Simulation summary

Q: What does r2SCAN meta-GGA give for Ca8Ga8O19 [Cm]?
A: The unit cell volume (70 atoms) is 863.1 Å³.

Task: estimate the GGA-PBEsol result for AsCuRh [F-43m].
Answer: conventional cell volume (12 atoms) 180.1 Å³

Task: estimate the GGA-PBEsol result for Cu2PdSn [P21/m].
Answer: cell volume (8 atoms) 116.0 Å³ and volume per atom 14.50 Å³

Task: estimate the MS2 result for BBi3O9Te [P63].
Answer: unit cell volume (28 atoms) 390.9 Å³ and volume per atom 13.96 Å³